| Formula | Space group | Case | measured | Method | Remark | Result |
|---|---|---|---|---|---|---|
| trigonal Cd₅TeSe₄ | P3m1 | selenium vacancy, 1a site at (0, 0, 0.12) | - | r²SCAN+rVV10 with HSE06 band edges | further charges may be stable | no-phonon line energy for hole trapping by the defect in charge state +1 0.68 eV; Franck-Condon shift d_FC for capture of a hole by a center of charge +1 0.30 eV; avg. phonon energy (h⁺ capture at q = +1) 9 meV; HR factor S, lower limit (h⁺ capture, charge state +1) 35.1; crossing-point barrier for nonradiative multiphonon hole capture by the center in charge state +1 0.12 eV; photoluminescence peak energy for radiative recombination of a valence-band hole with the defect in charge state +1 0.38 eV |
| V₅Si₃/Si(110) stack, with segregated Se | - | - | - | r2SCAN meta-GGA | - | interface energy 1.37 J m⁻² |
| tetragonal Sc₁₂In₃Ga | P4/mmm | - | - | r2SCAN meta-GGA | - | C11 113 GPa; C12 43.1 GPa; C13 42.2 GPa; C33 113 GPa; C44 49.9 GPa; C66 51.2 GPa |
| Zr11Sn2N10 | R-3m | - | - | r2SCAN meta-GGA | - | average volume per atom 13.5 Å3/atom |
| tetragonal cerium dicarbide | I4/mmm | - | formation enthalpy -97.1 kJ/mol, or -0.335 eV/atom (tetragonal, 298 K) | optB86b-vdW | - | ΔE_f -0.22 eV atom⁻¹ |
| LiAl2Ti2NbO10 | Amm2 | - | - | r2SCAN meta-GGA | - | ΔE_f -3.11 eV atom⁻¹ |
| melt-quenched amorphous Si₀.₆₉Y₀.₁₇La₀.₁₄O₀.₈₂₈N₀.₆₇₈ | - | - | - | r2SCAN meta-GGA | a learned potential made the glass | static relative permittivity ε_r 11.9 |
| triclinic Fe₁₃Ti₇O₃₀ | P1 | - | - | r²SCAN+U | - | energy above the ground-state hull 28 meV per atom; crystallographic density D_x 4.90 g/cm3 |